First-principles data

crystal	symmetry	theory	result
InTeS	P2_1/c, No. 14	r2SCAN+rVV10	unit cell volume (12 atoms) 331.3 Å³; volume per atom 27.61 Å³
Zn3In3AsP2Te3	Cm, No. 8	MACE-MPA-0+D3(BJ) (machine-learned potential)	unit cell volume 659.2 Å³; number of atoms in the cell 24
ScZn3P3	P6_3/mmc, No. 194	hybrid DFT (HSE06)	unit cell volume 259.8 Å³; number of formula units Z 2; volume per atom 18.56 Å³
MgAuZn2	I4/mmm, No. 139	DFT (r2SCAN)	unit cell volume 125.3 Å³; number of atoms in the cell 8